DFT results

formula  space group  method  remark  result
TiMnRh2  P4/mmm  DFT (PBEsol)  not the ground state  unit cell volume 55.17 Å³; number of formula units Z 1
ordered GaAs0.75P0.25  P-43m  DFT (PBEsol)  -  unit-cell volume (8 atoms) 175.8 Å³
Ir2 Mg2 Rh1 Zn5  P4/mbm  DFT (r2SCAN)  -  cell volume (20 atoms) 308.2 Å³
Cl18 K2 Nb6 Yb1  R-3  DFT (r2SCAN)  -  unit cell volume (hexagonal axes) 1936 Å³; number of atoms in the cell 81
Al1 Mo3  Immm  DFT (r2SCAN)  -  volume of the unit cell (8 atoms) 123.2 Å³; volume per atom 15.40 Å³
Sb3 Ti2 Zn1  C2/m  DFT (r2SCAN)  -  unit cell volume (24 atoms) 522.7 Å³
S1 Se2 Sm2  Pnma  r2SCAN+rVV10  -  volume of the unit cell 495.6 Å³; number of atoms in the cell 20; volume per atom 24.78 Å³
LaSm2Nb3O12  I41/amd  DFT (r2SCAN)  -  cell volume V (72 atoms) 1132 Å³
Al2SeS  P2/m  DFT (PBEsol)  -  cell volume V 195.7 Å³; number of atoms in the cell 8
Ga2Al3  R-3m  DFT (PBEsol)  -  unit cell volume (hexagonal axes, 15 atoms) 249.2 Å³
Al1 Ca1 Ga1 Mg5  C2/c  HSE03  -  conventional cell volume 760.3 Å³; number of atoms in the cell 32
Au1 Sb1 Sn1  Pbca  PET-MAD-S 1.6 (machine-learned potential)  -  unit cell volume (Z = 8) 609.0 Å³
Mn1 Pb1 Rh1 Ti1  F-43m  PET-OMat-S (machine-learned potential)  -  volume of the conventional unit cell 251.2 Å³; number of atoms in the cell 16; volume per atom 15.70 Å³
ZnMoO4  C2/c  vdW-DF-C09  -  volume of the conventional unit cell 278.6 Å³; number of atoms in the cell 24
Mn1 Se4 Y2  Fd-3m  PET-OMat-S (machine-learned potential)  -  volume of the conventional unit cell 1561 Å³; number of atoms in the cell 56
Zr3In  P63/mmc  hybrid DFT (HSE06)  -  conventional cell volume (8 atoms) 179.3 Å³; volume per atom 22.41 Å³
Au2 Ba1 Se1 Sn1 Te3  P1  HISS  -  unit cell volume 276.3 Å³; number of formula units Z 1
BaPt2In  R-3m  DFT (r2SCAN)  -  unit cell volume (hexagonal axes, 12 atoms) 310.9 Å³; volume per atom 25.91 Å³
Ag1 Nb1  R-3m  PET-OMAD-S (machine-learned potential)  -  conventional cell volume (hexagonal axes, 6 atoms) 102.2 Å³; volume per atom 17.04 Å³
As2 Ca1 Cd2  P-3m1  PET-OMat-S (machine-learned potential)  -  conventional cell volume 123.8 Å³; number of atoms in the cell 5; volume per atom 24.77 Å³
low quartz (SiO2)  -  DFT-LDA  -  conventional cell volume 109.8 Å³; number of formula units Z 3; volume per atom 12.20 Å³
F1 Fe4 O9 P1 Si1  C2  r2SCAN+U  -  unit cell volume (Z = 2) 369.3 Å³
Bi3 Pd2 Sn4  R-3m  DFT (r2SCAN)  -  cell volume V (hexagonal axes, Z = 3) 724.7 Å³; volume per atom 26.84 Å³
Co6 Fe4 Ni1 Pd5  P-1  MACE-MPA-0 (machine-learned potential)  -  unit cell volume (Z = 1) 206.5 Å³
ordered CuI0.25Cl0.75  P-43m  MACE-MPA-0 (machine-learned potential)  -  unit-cell volume 176.4 Å³; number of atoms in the cell 8; volume per atom 22.05 Å³
Hf1 Sn1 Zr1  P4/nmm  hybrid DFT (HSE06)  -  unit cell volume (Z = 2) 136.1 Å³
H2Zn4AsPO10  P1  DFT (PBEsol)  -  volume of the conventional unit cell (18 atoms) 200.9 Å³
ordered Hf0.75Zr0.25N  Pm-3m  DFT (PBEsol)  -  unit cell volume 91.53 Å³; number of atoms in the cell 8
O6 Pb2 Sb1 Ta1  Amm2  DFT (PBEsol)  -  unit cell volume (20 atoms) 307.4 Å³
D019 WIr3  -  MACE-MPA-0 (machine-learned potential)  -  conventional cell volume 117.3 Å³; number of formula units Z 2; volume per atom 14.67 Å³
CeIrAl4Sn2  P4/mmm  DFT (PBEsol)  -  unit cell volume 166.7 Å³; number of formula units Z 1
dhcp La  -  PBE0  -  cell volume V 156.3 Å³; number of atoms in the cell 4